DFT results

crystal; space group; theory; volume of the conventional unit cell (hexagonal axes) [Å³]; number of formula units Z
Zr2RuAl3; R-3m; r2SCAN meta-GGA; 307.4; 3